Calculated properties

cubic Br6CaCs2Ge (space group Fm-3m) was studied in HSE, where its calculated least direct gap equals 4.05 eV and its calculated band gap with spin-orbit coupling equals 4.01 eV. a tetragonal Cu4HfSi2(2 1 0) slab (space group P4_2/mnm) was studied in r²SCAN, where its work function equals 4.4 eV. tetragonal Al2S2Se (space group I4_1md) was studied in r2SCAN+rVV10, where its electron mass (in the ab plane) equals 0.36 m_e and its electron mass (along c) equals 0.49 m_e. orthorhombic FeSiTi (space group Pnma) (elements: metals) was studied in r²SCAN, where its energy of the cheapest swap of two unlike atoms equals 2.03 eV. tetragonal BiTiZr (space group P4/nmm) was studied in r²SCAN, where its calculated band gap equals 0.0 eV. Within r²SCAN, cubic Cu4MgSn (space group F-43m) (+2% biaxial strain parallel to (001)) is found to have a volume of 15 Å³ per atom. Nb2W3Mo4 (space group P-3m1) (+0.5% biaxial strain in the (0001) plane) was studied in r²SCAN, where its density of states within about 0.2 eV of the Fermi level equals 0.443 states/eV per atom, its energy relative to the unstrained cell equals 1.011 meV/atom and its mean in-plane stress, positive in tension equals 2.017 GPa. Ti3Pt on amorphous alumina was studied in r2SCAN with HSE06 band edges (remark: a learned potential made the glass; doubtful), where its hole barrier equals 4.564 eV. Within r²SCAN, orthorhombic lithium hexafluorogallate (space group Pna2_1) is found to have a spontaneous polarisation of 0.0 μC/cm², a switching barrier upper bound of 12.7 meV/atom, a polar well depth upper bound of 12.7 meV/atom and a non-polar reference's energy above the crystal of 12.7 meV/atom. Within r²SCAN, monoclinic Bi2GeO5 (space group Cm) is found to have a mean electron mass of 0.54 electron masses. ruthenium(0001)/Sc-terminated scandium diboride (0001) was studied in r2SCAN+rVV10, where its work of separation equals 4.68 J/m², its work of adhesion (at most twice the metal's surface energy) equals 4.68 J/m², its contact angle equals 64 degrees and its spacing equals 2.30 Å. Z phase (CrNNb) was studied in GGA-PBEsol, where its energy of formation equals -0.9 eV per atom.